DFT results

hexagonal SrCuGe (11-20) (space group P63/mmc) (6.2 Å thick layer) was studied in r2SCAN+SOC, where its computed band gap equals 0.00 eV.